Simulation summary

Crystal; Space group; Case; Method; Remark; Result; lab value
hexagonal Y4InGaN2; No. 187; -; r2SCAN+SOC; -; volume 20.5 Å³ per atom; -
tetragonal TiHfSb; No. 139; -; PBEsol+DMFT; -; "highest long-lived on-site d-electron moment in the paramagnetic (PM) phase 0.377 Bohr magnetons; largest instantaneous d-shell moment m_inst 1.716 Bohr magnetons; quasiparticle mass enhancement 1.244"; -
monoclinic Sc3Co4Ga2; No. 12; -; r2SCAN with spin–orbit coupling; -; spin-only magnetisation 0.40 T; -
Zr5BN4; I4/m; -; r²SCAN; -; "N quadrupolar coupling constant CQ (absolute value) 0.240 MHz; frequency of the uppermost N NQR line 0.198 MHz"; -
Au2Se; P4/nmm; at 300 K; r2SCAN+rVV10; -; "lattice heat conductivity 1.4 W/(m K); isotopically pure lattice thermal conductivity 1.5 W/(m K); phonon thermal conductivity κph in grains of size 100 nm 1.2 W/(m K); phonon thermal diffusivity Dph 0.86 mm²/s; CV/V 1.68 MJ/(m³ K); Cv-weighted anharmonic phonon linewidth as % of frequency 5.6"; -
rhombohedral Ir7Pt9BeSi7; No. 160; -; r²SCAN; -; volume 14.8 Å³ per atom; -
In2S3; R-3c; -; HSE06 with spin–orbit coupling; -; "a-axis electrical conductivity per relaxation time σ/τ of the undoped material at 900 K 0.0020 ×10¹⁸ per Ω m s; relaxation-time-normalized electrical conductivity of the undoped crystal parallel to the c axis at 900 K 0.0021 ×10¹⁸ per Ω m s"; -
SiO2; P6222; -; r²SCAN; -; "ordinary refractive index 1.506; n (E ∥ c) 1.512"; refractive index = 1.533 (high quartz (α-quartz in source's naming), at 589 nm, in the basal plane, high-temperature form), refractive index = 1.54 (β-quartz, at 589 nm, along c, high-temperature phase)
orthorhombic CsK5O2I2; No. 65; -; r2SCAN+rVV10; -; "average Bader volume per Cs atom 36.4 Å^3; average Bader volume per K atom 22.4 Å^3; average Bader volume per O atom 21.9 Å^3; average Bader volume per I atom 57.7 Å^3"; -
tetragonal AgCd2AlS4; No. 121; antisite Cd on the Ag sublattice; r2SCAN with HSE06 band edges; -; "E(+/0) - E_VBM 2.43 eV; E_CBM - E(+/0) 0.04 eV"; -
tetragonal Nb3Ru5B2; No. 127; -; r²SCAN; -; "resistivity temperature coefficient α at 300 K 0.35 % per K; 77 K resistivity 19 uOhm cm; resistivity of a 8 nm nanowire along the most favorable of the three axes at 300 K 74 uOhm cm; 300 K current-weighted mean free path of conduction electrons 5.8 nm; Drude lifetime τD at T = 300 K 6.5 fs; electronic contribution to the thermal conductivity at 300 K (Wiedemann–Franz law) 7.2 W/(m K)"; -
amorphous Si52B36Sr12 oxide; -; -; r2SCAN+rVV10; a learned potential made the glass; "ρ 2.471 g/cm3; E-modulus 47.658 GPa; average cation coordination number 4.009; bond length (mean) 1.757 Å; energy of formation ΔEf -2.864 eV per atom"; -
monoclinic Ag3PS3; No. 15; -; r²SCAN; -; "average Bader volume per Ag atom 20.4 Å^3; average Bader volume per P atom 14.0 Å^3; average Bader volume per S atom 24.4 Å^3"; -
triclinic K2Co(SeO4)2·2H2O; No. 2; -; r2SCAN+U; -; "EFG tensor eigenvalue Vzz for K 1.37 ×10²¹ V/m²; EFG asymmetry parameter η at the K site 0.40; K quadrupolar coupling constant CQ (absolute value) 2.00 MHz; frequency of the uppermost K NQR line 1.03 MHz; EFG tensor eigenvalue Vzz for Co 9.72 ×10²¹ V/m²; EFG asymmetry parameter η at the Co site 0.69"; -
orthorhombic Ag2SnSe2S; No. 36; -; HSE06 with spin–orbit coupling; -; "a-axis electrical conductivity per relaxation time σ/τ of the undoped material at 600 K 0.0020 ×10¹⁸ per Ω m s; a-axis electrical conductivity per relaxation time σ/τ of the undoped material at 900 K 0.046 ×10¹⁸ per Ω m s; undoped electrical conductivity over relaxation time along the b axis at 600 K 0.0024 ×10¹⁸ per Ω m s; undoped electrical conductivity over relaxation time along the b axis at 900 K 0.056 ×10¹⁸ per Ω m s; relaxation-time-normalized electrical conductivity of the undoped crystal parallel to the c axis at 600 K 0.0032 ×10¹⁸ per Ω m s; relaxation-time-normalized electrical conductivity of the undoped crystal parallel to the c axis at 900 K 0.075 ×10¹⁸ per Ω m s"; -
TiSi on GaP(001); -; -; r²SCAN; -; interfacial energy σ 0.67 J/m²; -
In3Al4AsP6; R3m; -; PET-OMAD-S (machine-learned potential); -; heat of formation -0.37 eV per atom; -
orthorhombic CaZn3Ga2; No. 71; -; r²SCAN; -; "closest Zn–Zn contact distance 2.45 Å; closest Ga–Ga contact distance 2.49 Å; nearest-neighbour bond length d(Zn–Ga) 2.51 Å; nearest-neighbour bond length d(Ca–Zn) 3.00 Å"; -
monoclinic Sr2SbO2Te2; No. 12; -; r2SCAN+rVV10; -; total DOS at the Fermi energy calculated with SOC 0.19 per eV per atom; -
monoclinic In2GaF5; No. 15; Ga self-interstitial; HSE06; -; "E(3+/+) - E_VBM 0.76 eV; E_CBM - E(3+/+) 2.15 eV; E(+/0) - E_VBM 2.01 eV; E_CBM - E(+/0) 0.90 eV; E(0/−) - E_VBM 2.04 eV; E_CBM - E(0/−) 0.87 eV"; -
(010) orthorhombic MnCr2TaO8 surface; No. 65; 9.6 Å thick; r2SCAN+rVV10; not the ground state; "density of electronic states g(E) within roughly 0.2 eV on either side of the Fermi level 0.316 states/eV per atom; electron spin polarization in an energy window around EF 100 %; highest spin magnetic moment among all atomic sites 2.877 Bohr magnetons"; -
MnP-type RuAs; -; -; r²SCAN; -; "single-crystal elastic constant C11 344 GPa; single-crystal elastic constant C12 130 GPa; single-crystal elastic constant C13 138 GPa; single-crystal elastic constant C22 250 GPa; single-crystal elastic constant C23 142 GPa; single-crystal elastic constant C33 294 GPa"; -
Zr2TaTe6; C2/m; sheet, 2 layers; r2SCAN+D3(BJ); -; density of electronic states g(E) within roughly 0.2 eV on either side of the Fermi level 0.439 states/eV per atom; -
orthorhombic Ti2Mg; No. 63; -; HISS+SOC; -; volume 18.2 Å³ per atom; -
Nd3Si2S8I; C2/c; -; r²SCAN; 4f levels left out; calculated band-gap energy 2.97 eV; -
BN on GaSe; -; -; r2SCAN+rVV10; -; "interlayer binding energy 14.3 meV/Å^2; interface spacing 3.57 Å; interface dipole energy -0.119 eV"; -
rhombohedral NbO; No. 166; -; PBEsol+DMFT; -; "highest long-lived on-site d-electron moment in the paramagnetic (PM) phase 0.050 Bohr magnetons; largest instantaneous d-shell moment m_inst 1.523 Bohr magnetons; quasiparticle mass enhancement 1.126"; -
InGa3S4; P21/m; temperature: 300; Boltzmann equation in the hybrid HSE06; relaxed again to an a axis 9% longer than its try's; "mean phonon thermal conductivity at 300 K from Boltzmann transport with the HSE06 hybrid functional 7.15 W/(m K); lattice thermal conductivity along the least conductive direction at 300 K (BTE, HSE06) 1.83 W/(m K); lattice thermal conductivity anisotropy ratio κ_max/κ_min at 300 K (BTE, HSE06) 8.77; mode-averaged relative phonon linewidth ⟨Γ/ω⟩ (HSE06 + BTE, 300 K) 0.80 %; ratio of coherences' conductivity κC to total lattice thermal conductivity at 300 K (Boltzmann equation, HSE06) 2.00 %"; -
monoclinic SrSn2S3; No. 14; -; r2SCAN+rVV10; -; "energy above the hull (EAH) 52 meV atom⁻¹; E_coh per atom 4.15 eV per atom; mass density 4.51 g/cm3; ΔEf with SOC -1.123 eV per atom"; -
Hf16Ta8C23F; Cm; no spin; r²SCAN; -; volume 12.0 Å³ per atom; -
Al4CO4; Cmc21; O vacancy, site 4a at 0 0.2 0.84, in the growth that favours it most; r2SCAN with HSE06 band edges; -; "formation energy E_f of the defect with charge +2 for a Fermi level at the top of the valence band -2.79 eV; formation energy E_f of the defect with charge +1 for a Fermi level at the top of the valence band -0.85 eV; formation energy E_f of the defect with charge 0 for a Fermi level at the top of the valence band 1.41 eV; formation energy E_f of the defect with charge -1 for a Fermi level at the top of the valence band 6.51 eV; formation energy E_f of the defect with charge -2 for a Fermi level at the top of the valence band 12.62 eV"; -
Mn2BiTe; P-6m2; -; r²SCAN; -; interband ε2 averaged over 800–2500 nm 10; -